Calculated properties

crystal  symmetry  theory  remark  result
K3InP2  Ibam  HSE06  -  conventional cell volume 762.7 Å³; number of formula units Z 4
BeCu2GeSe4  I-4  r2SCAN+D3(BJ)  -  volume of the unit cell 318.3 Å³; number of formula units Z 2; volume per atom 19.90 Å³
corundum-type In2O3  R-3c, #167  PBEsol  -  volume of the unit cell (hexagonal axes) 382.5 Å³; number of atoms in the cell 30; volume per atom 12.75 Å³
In3Al2As4Sb  R3m, #160  HSE06  -  volume of the conventional unit cell (hexagonal axes, 30 atoms) 821.7 Å³
Pd  Fm-3m, #225  PBE  -  cell volume V (4 atoms) 61.44 Å³
CaAg4Au  R3m, #160  PET-OMAD-S (machine-learned potential)  -  unit cell volume (hexagonal axes) 344.7 Å³; number of atoms in the cell 18
SrCaTi2O6  R3m, #160  rigid-ion Morse (force field)  doubtful  unit cell volume (hexagonal axes) 352.3 Å³; number of atoms in the cell 30; volume per atom 11.74 Å³
Ta3Nb3Zn4  Amm2, #38  r2SCAN  -  cell volume 328.3 Å³; number of atoms in the cell 20; volume per atom 16.42 Å³
TaAu  Cmme, #67  PBEsol  -  unit cell volume 137.7 Å³; number of formula units Z 4
chalcopyrite CuTlSe2  -  RPBE  -  unit cell volume (16 atoms) 464.0 Å³
YCo2Ge2  I4/mmm, #139  PBEsol+U  -  unit cell volume (10 atoms) 152.5 Å³; volume per atom 15.25 Å³
GdSnAl3  I4mm  HSE06  -  conventional cell volume (Z = 2) 218.9 Å³